DFT results

Boltzmann equation in PET-MAD, on a structure that the potential relaxed and DFT didn't predicts that rhombohedral BeAlON [R3m] (temperature: 300, grain: 20) has a direction-averaged κ_L for 20 nm grains at 300 K from the phonon BTE with an MLIP of 6.55 W/(m·K).